* CuIn3As2Se2 [P-4m2]: DFT-r2SCAN lowest Γ-point phonon frequency excluding acoustic modes (imaginary reported as negative) 44.51 cm-1, direction-averaged lattice contribution to the thermal conductivity at 300 K 7.569 W/m·K, κ_lat ⊥ c at 300 K 8.253 W/m·K, κ_L,c(300 K) 6.200 W/m·K, isotropic average of the lattice thermal conductivity tensor at 300 K in the absence of isotopic disorder 7.598 W/m·K